DFT results

compound & symmetry & case & functional & remark & result \\
\hline
Rh3B & Cmcm & - & r2SCAN + SOC & - & spin magnetization μ₀M 0.33 T \\
Ge4SnSi2C & Pm & - & r²SCAN & - & atomic volume 20.2 Å3/atom \\
amorphous Si24S76 & - & - & r2SCAN+rVV10 & a learned potential made the glass & harmonic heat capacity at 500 K 0.744 J g⁻¹ K⁻¹; harmonic heat capacity at 600 K 0.760 J g⁻¹ K⁻¹ \\
Cu11Ga3 & Amm2 & - & r²SCAN & - & R at λ = 450 nm 48 %; R at λ = 550 nm 71 %; R at λ = 633 nm 85 %; R at λ = 650 nm 86 % \\
sodium tetrasulfide (NaS2) & I-42d & substitutional F impurity at the S site (FS), crystallographic site 16e at (0.03, 0.25, 0.3), synthesis conditions most favoring the defect & r2SCAN with HSE06 band edges & further charges may be stable & midgap formation energy 0.88 eV \\
ScYN2 & P4/nmm & - & GGA-PBEsol & - & compression modulus 183 GPa \\
C10H28Cl2N2O2S2 & P-1 & - & r2SCAN+rVV10 & - & shortest H–N bond length 1.03 Å; shortest C–H bond length 1.09 Å; shortest O–S bond length 1.52 Å; shortest H–Cl bond length 2.10 Å \\
ScCo2Sn & Pm-3m & - & MACE-MPA-0 (machine-learned potential) & - & polycrystalline transverse sound velocity 2.828 km/s; ΘD (elastic) 380.9 K \\
Rh3Pt2Ga3 & Immm & - & r²SCAN & - & interband ε2 at 0.5 eV 69; interband ε2 at 0.75 eV 43; interband ε2 at 1 eV 37; interband ε2 at 1.25 eV 33; interband ε2 at 1.5 eV 25; interband ε2 at 2 eV 20 \\
CaPaWO6 & P-31c & - & r²SCAN & - & shortest W–O bond length 1.97 Å; shortest Pa–O bond length 2.19 Å; shortest Ca–O bond length 2.41 Å \\
CaZn2Ge2 (103) surface & I4/mmm & - & r2SCAN+rVV10 & - & surface formation energy 0.64 J/m2 \\
ordered Ba3As0.5P1.5 & R3 & positive charge carriers (holes) & r2SCAN + SOC & The undoped crystal's own electrons and holes change the coefficient by 10 μV/K or more up to 10¹⁸ per cm³ at 900 K, and the second set's often at heavier doping and lower temperature too. Those values hang on the gap, and on giving electrons and holes the same relaxation time. r2SCAN usually makes a gap too narrow. HSE06 gives these bands a gap of 1.43 eV & peak τ-scaled power factor σS²/τ at 300 K 17 ×10¹⁰ W/(m K² s); peak τ-scaled power factor σS²/τ at 600 K 24 ×10¹⁰ W/(m K² s); peak τ-scaled power factor σS²/τ at 900 K 27 ×10¹⁰ W/(m K² s) \\
Ti2Re & P-3m1 & - & r²SCAN & - & ΔHf -0.35 eV atom⁻¹ \\
baryte (barium sulfate) & - & (001) surface plane, 7.1 Å thick & HSE & - & E_vac − E_CBM 1.08 eV \\
silver dichloride (AgCl2) & C2/m & - & r2SCAN+rVV10 & - & formation energy relative to the convex hull 7 meV atom⁻¹; cohesive energy Ec 2.50 eV atom⁻¹; calculated density 4.14 g/cm3 \\
BiVO(PO4) & P-1 & 300 K & r2SCAN+U & - & heat-carrier mean free path (median) 61 nm; median phonon group velocity (heat-carrying modes) 2.5 km/s; median phonon scattering time for heat-carrying modes 23 ps \\
Sr3Sn2O7 & Cmcm & - & r2SCAN shifted to the HSE06 gap & - & direct absorption onset at α = 1 μm⁻¹ 4.45 eV; calculated absorption edge offset above Eg 0.35 eV; direct absorption onset at α = 10 μm⁻¹ 5.08 eV; direct absorption coefficient at 589 nm 0.00 per μm; maximum theoretical PV efficiency for a 0.5-micrometer-thick absorber (direct absorption only) 0.0 % \\
KLiPtBr6 & P312 & - & r2SCAN+rVV10 & - & magnitude of e²qQ/h at the Li site 0.024 MHz; Li NQR frequency ν_NQR (highest line) 0.012 MHz; principal component of the electric field gradient at the bromine site 57.1 ×10²¹ V/m²; (Vxx − Vyy)/Vzz at the Br site 0.17; magnitude of e²qQ/h at the Br site 426 MHz; Br NQR frequency ν_NQR (highest line) 214 MHz \\
TiSn9O20 & C2/m & interstitial H, in the growth that favours it most & r2SCAN with HSE06 band edges & further charges may be stable & midgap formation energy -0.42 eV \\
ordered MgS0.8Te0.2 & I-4m2 & +2% (001) biaxial strain, out-of-plane dimension fixed & SG4 & - & lowest optical-branch frequency at the BZ center (negative for an imaginary mode) 50.32 cm-1; mean electronic dielectric constant ε∞ 4.570; isotropically averaged refractive index n(λ → ∞) 2.138; birefringence Δn (ne − no) -0.004 \\
SrLaPS & R3m & - & GGA-PBEsol & - & ΔHf -1.81 eV atom⁻¹ \\
RbLuSe2 & R-3m & - & r2SCAN+rVV10 & without LO-TO splitting & highest Γ-point phonon frequency 178 cm-1 \\
BaPdAgAu & R3m & - & r²SCAN & - & R at λ = 450 nm 42 %; R at λ = 550 nm 43 %; R at λ = 633 nm 46 %; R at λ = 650 nm 47 % \\
MnPt3Cu & Cmcm & (001) surface, 3.9 Å film & r2SCAN+rVV10 & not the ground state; doubtful: it includes the strain energy of another functional's geometry & surface formation energy 2.39 J/m2 \\
BaLaNiAsO6 & Cm & - & GGA-PBEsol & - & ΔHf -2.17 eV atom⁻¹ \\
rock-salt barium oxide & - & - & diffusion Monte Carlo on cohesion (with LDA's fixed nodes, against r2SCAN+rVV10) & - & ΔE_coh (DMC − DFT) -0.29 eV atom⁻¹ \\
ScAuZn & P-62m & - & r²SCAN & - & Fermi-level DOS including spin-orbit effects 0.62 per eV per atom \\
ordered Ba0.2Sr0.4Ca0.4O & C2/m & - & r²SCAN & - & lowest optical-branch frequency at the BZ center (negative for an imaginary mode) 72.35 cm-1; mean electronic dielectric constant ε∞ 3.641; isotropically averaged refractive index n(λ → ∞) 1.908 \\
HgSnBi2 & Pmmn & (001) surface & r2SCAN+rVV10 & - & surface formation energy 0.46 J/m2 \\
Cs2KZrOBr5 & I4mm & - & SevenNet-l3i5 (machine-learned potential) & without LO-TO splitting & highest Γ-point phonon frequency 838 cm-1 \\
TiNiGe & Pnma & - & r²SCAN & - & mean phonon frequency ⟨ω⟩ for Ti atoms 228 cm-1; mean phonon frequency ⟨ω⟩ for Ni atoms 200 cm-1; mean phonon frequency ⟨ω⟩ for Ge atoms 211 cm-1 \\
V3GaO8 & Cm & under uniaxial strain of -1.2% in the [010] direction & r²SCAN & - & lowest optical-branch frequency at the BZ center (negative for an imaginary mode) 70.34 cm-1 \\